Calculations on non-crystalline In0.74Ga0.14Zn0.12O1.44 with DFT (r2SCAN) (remark: a learned potential made the glass) yield a low-frequency dielectric constant of 15.319.